- Zn₄Si₃GeN₈ (space group P1): DFT-r2SCAN volume of the conventional unit cell 168.5 Å³, number of formula units Z 1
- Y₂Sc₂Ge₂N (space group I4/mmm): DFT-r2SCAN volume of the conventional unit cell 279.7 Å³, number of formula units Z 2
- CaScZnGaAs₂O₂ (space group R3m): DFT-r2SCAN volume of the conventional unit cell (hexagonal axes, Z = 3) 421.2 Å³, volume per atom 17.55 Å³
- ZrCu₂P₂ (space group P3̄m1): HSEsol volume of the conventional unit cell (5 atoms) 75.50 Å³
- SrCu₂O₂ (space group I4₁/amd): DFT-r2SCAN volume of the conventional unit cell 291.8 Å³, number of formula units Z 4
- Al (space group Fm-3m): DFT-PBEsol volume of the conventional unit cell 64.99 Å³, number of atoms in the cell 4
- NiPd5Zn6 (space group Cmmm): DFT-r2SCAN volume of the conventional unit cell 325.4 Å³, number of atoms in the cell 24
- ordered Mo₀.₅W₀.₅V₄ (space group P1̄): DFT-r2SCAN volume of the conventional unit cell 137.4 Å³, number of atoms in the cell 10, volume per atom 13.74 Å³
- AuNi3In2 (space group P-6m2): RPBE volume of the conventional unit cell 106.4 Å³, number of formula units Z 1
- ZrCoZn (space group Cmcm): DFT-r2SCAN volume of the conventional unit cell (Z = 4) 182.4 Å³, volume per atom 15.20 Å³
- InAlTe₂S (space group Cm): PBEsol+D3(BJ) volume of the conventional unit cell (20 atoms) 542.7 Å³, volume per atom 27.13 Å³
- KVO3 (space group Cmcm): r²SCAN+U volume of the conventional unit cell 351.6 Å³, number of atoms in the cell 20
- Cs₂CdSn₃Se₈ (space group P2₁2₁2₁): DFT-PBE volume of the conventional unit cell 2121 Å³, number of formula units Z 4
- Th₂S₃ (space group Pnma): DFT-r2SCAN volume of the conventional unit cell 469.6 Å³, number of atoms in the cell 20
- Pb₃Hg₂S₅ (space group C2/m): vdW-DF-cx volume of the conventional unit cell 480.9 Å³, number of atoms in the cell 20, volume per atom 24.05 Å³
- Sc2AlGaN4 (space group P3m1): MACE-MPA-0 (machine-learned potential) volume of the conventional unit cell 305.6 Å³, number of atoms in the cell 24, volume per atom 12.73 Å³